{"compound": "SrAuAs", "space_group": "P63/mmc", "method": "DFT-r2SCAN", "unit cell volume (Z = 2) [Å³]": 148.9}
{"compound": "C2Ge2Ta3Ti", "space_group": "P3m1, trigonal", "method": "rMS-RPBEl", "volume of the unit cell (Z = 1) [Å³]": 111.4, "volume per atom [Å³]": 13.92}
{"compound": "LaMgNi2", "space_group": "Pnma, orthorhombic", "method": "DFT-r2SCAN", "volume of the unit cell [Å³]": 311.7, "number of atoms in the cell": 16, "volume per atom [Å³]": 19.48}
{"compound": "FePdB2", "space_group": "Amm2", "method": "DFT-PBE", "volume of the conventional unit cell [Å³]": 74.78, "number of formula units Z": 2, "volume per atom [Å³]": 9.348}
{"compound": "beta-GaLiO2", "method": "DFT-r2SCAN", "cell volume [Å³]": 172.2, "number of formula units Z": 4}
{"compound": "rock-salt NTi", "method": "optB86b-vdW", "cell volume V [Å³]": 75.64, "number of formula units Z": 4}
{"compound": "CuScSn", "space_group": "P63mc, hexagonal", "method": "DFT-r2SCAN", "cell volume V [Å³]": 114.5, "number of atoms in the cell": 6}
{"compound": "ordered MoSe1.25S0.75", "space_group": "Cm, monoclinic", "method": "r2SCAN+D3(BJ)", "unit cell volume (24 atoms) [Å³]": 469.2}
{"compound": "HfNbCSn", "space_group": "P-6m2", "method": "DFT-r2SCAN", "conventional cell volume (8 atoms) [Å³]": 131.9}
{"compound": "SnSi2Ge3", "space_group": "I-4m2", "method": "PET-OMAD-S (machine-learned potential)", "cell volume (Z = 2) [Å³]": 281.3, "volume per atom [Å³]": 23.44}
{"compound": "NaCl-type SSn", "method": "RPBE", "cell volume (8 atoms) [Å³]": 207.9}
{"compound": "Ga12O19Sr", "space_group": "P63/mmc, hexagonal", "method": "DFT-r2SCAN", "unit cell volume [Å³]": 663.0, "number of atoms in the cell": 64}
{"compound": "orthorhombic Cu2GeSe3", "space_group": "Imm2", "method": "DFT (LDA)", "cell volume V [Å³]": 253.0, "number of atoms in the cell": 12}
{"compound": "Ag2Y", "space_group": "I4/mmm, tetragonal", "method": "DFT-PBEsol", "unit-cell volume (Z = 2) [Å³]": 123.0, "volume per atom [Å³]": 20.50}
{"compound": "Ag3IrSc4", "space_group": "P4/mmm, tetragonal", "method": "MS0", "unit cell volume [Å³]": 152.1, "number of formula units Z": 1}
{"compound": "Tl2Rh2NpS6", "space_group": "C2/m", "method": "DFT-r2SCAN", "cell volume V [Å³]": 510.4, "number of formula units Z": 2}